Computed values

Crystal, Symmetry, Theory, Result
Ag1 Al8 Sc2, "P4/mmm, No. 123", r²SCAN, unscreened plasma energy of free electrons 4.52 eV; least unscreened plasma energy over polarisations 3.21 eV; lowest plasmon 15.21 eV; sunlight absorbed by an opaque piece 39 %; daylight through a 10 nm film 13 %; width of hyperbolic range 0.00 eV
Au2 Mg2 Pd3, "C2/m, No. 12", r²SCAN, unscreened plasma energy of free electrons 5.96 eV; least unscreened plasma energy over polarisations 5.43 eV; plasmonic quality −ε1/ε2 at 633 nm 0.44; sunlight absorbed by an opaque piece 33 %; daylight through a 10 nm film 33 %; width of hyperbolic range 0.00 eV
Al2 Si1 U1, "P4/mmm, No. 123", r²SCAN, unscreened plasma energy of free electrons 4.94 eV; least unscreened plasma energy over polarisations 4.48 eV; lowest plasmon 16.64 eV; plasmonic quality −ε1/ε2 at 633 nm 0.15; sunlight absorbed by an opaque piece 38 %; daylight through a 10 nm film 21 %
Mg5 Pt2, "Ibam, No. 72", r²SCAN, unscreened plasma energy of free electrons 6.02 eV; least unscreened plasma energy over polarisations 5.42 eV; lowest plasmon 11.72 eV; plasmonic quality −ε1/ε2 at 633 nm 1.2; sunlight absorbed by an opaque piece 26 %; daylight through a 10 nm film 34 %
Sc6MgCu5, Cmmm, r²SCAN, unscreened plasma energy of free electrons 4.09 eV; least unscreened plasma energy over polarisations 3.94 eV; lowest plasmon 12.75 eV; plasmonic quality −ε1/ε2 at 633 nm 0.25; sunlight absorbed by an opaque piece 42 %; daylight through a 10 nm film 45 %
B2 Ca1 Ir2 Rh1, "Cmmm, No. 65", r²SCAN, unscreened plasma energy of free electrons 4.10 eV; least unscreened plasma energy over polarisations 3.91 eV; lowest plasmon 18.11 eV; sunlight absorbed by an opaque piece 51 %; daylight through a 10 nm film 27 %; width of hyperbolic range 0.00 eV
Au2 Rh2 Zn3, "R3̄m, No. 166", r²SCAN, unscreened plasma energy of free electrons 5.30 eV; least unscreened plasma energy over polarisations 5.20 eV; plasmonic quality −ε1/ε2 at 633 nm 0.24; sunlight absorbed by an opaque piece 39 %; daylight through a 10 nm film 23 %; width of hyperbolic range 0.00 eV
La6Ge2PTe3, C2/m, r²SCAN+rVV10, unscreened plasma energy of free electrons 2.62 eV; least unscreened plasma energy over polarisations 2.43 eV; lowest plasmon 10.87 eV; interband onset 0.59 eV; sunlight absorbed by an opaque piece 67 %; daylight through a 10 nm film 49 %